First-principles data

SnV2Br6 in C2/m by r2SCAN+rVV10 -> energy relative to the most stable decomposition products 78 meV atom⁻¹
PtGe2Te2I2Cl2 in P-3m1 by rev-vdW-DF2 -> energy relative to the most stable decomposition products 40 meV atom⁻¹
Sm2MnScO6 in No. 2 by r2SCAN+U -> energy relative to the most stable decomposition products 25 meV atom⁻¹
Mn2Ga2O5 in No. 194 by r2SCAN+U -> energy relative to the most stable decomposition products 107 meV atom⁻¹
SrW5Si3 in No. 51 by r²SCAN -> energy relative to the most stable decomposition products 59 meV atom⁻¹
Ba2Ni2O5 in R32 by r2SCAN+U -> energy relative to the most stable decomposition products 141 meV atom⁻¹
SrLa3Al4O12 in No. 123 by r²SCAN -> energy relative to the most stable decomposition products 23 meV atom⁻¹, DOS at EF 0.29 per eV per atom
ErBi3O6 in No. 148 by HSE (remark: with spin-orbit coupling) -> energy relative to the most stable decomposition products 73 meV atom⁻¹
ThMg35B72 in No. 191 by r²SCAN -> energy relative to the most stable decomposition products 24 meV atom⁻¹, crystal binding energy relative to isolated atoms 4.91 eV per atom, DOS at EF 0.22 per eV per atom
ThCuAsSe in No. 14 by r²SCAN -> energy relative to the most stable decomposition products 32 meV atom⁻¹
Ni3CuCd4Zn4 in No. 6 by r2SCAN+rVV10 -> energy relative to the most stable decomposition products 39 meV atom⁻¹, DOS at EF 0.34 per eV per atom
TaIr12In3B2 in No. 160 by r²SCAN (remark: with spin-orbit coupling) -> energy relative to the most stable decomposition products 34 meV atom⁻¹
PdPt2RhSe4I2F2 in Pm by rev-vdW-DF2 -> energy relative to the most stable decomposition products 68 meV atom⁻¹, DOS at EF 0.24 per eV per atom
Y3NiHfN5 in No. 2 by r²SCAN -> energy relative to the most stable decomposition products 23 meV atom⁻¹, crystal binding energy relative to isolated atoms 6.33 eV per atom, DOS at EF 0.08 per eV per atom
Cu2MnTiO6 in No. 10 by r2SCAN+U -> energy relative to the most stable decomposition products 31 meV atom⁻¹, DOS at EF 0.02 per eV per atom
Bi16Zr7SnO40 in Cm by r2SCANh (remark: with spin-orbit coupling) -> energy relative to the most stable decomposition products 86 meV atom⁻¹